* AuBi2Cu3Sn2 (P3m1, No. 156): DFT (r2SCAN) cell volume V 168.6 Å³, number of formula units Z 1, volume per atom 21.07 Å³